Calculated properties

Crystal & Space group & Theory & Remark & Magnetic moment [μB per formula unit] \\
\hline
CoNi$_3$ intermetallic & #187 & DFT (r2SCAN) & - & 4.01 \\
VBiSe$_2$Te$_2$ & #10 & PBE+D3(BJ) & - & 0.00 \\
La$_{11}$In$_6$Ge$_4$ (lanthanum indium germanide) & #139 & DFT (r2SCAN) & - & 0.88 \\
Ba$_2$Ni$_2$O$_5$ (barium nickel oxide) & #156 & r2SCAN+U & - & 1.00 \\
AlGe2Si2As & Imm2 & DFT (r2SCAN) & - & 0.00 \\
Tl4V2O7 & P-3m1 & r2SCAN+U & - & 0.00 \\
MoVSe4 & P-6m2 & DFT (LDA) & - & 0.57 \\
La$_7$Ir$_5$ intermetallic & #12 & r2SCAN+rVV10 & - & 0.00 \\
Co$_3$Fe$_2$Ni intermetallic & #25 & PW91 & another spin order may be lower & 10.63 \\
Y$_2$AuBi intermetallic & #139 & DFT (r2SCAN) & - & 1.2 \\
MnCu3In4 & I4/mmm & DFT (r2SCAN) & doubtful; another spin order may be lower & 3.01 \\
RhGeRuO$_6$ & #102 & DFT (r2SCAN) & - & 1.00 \\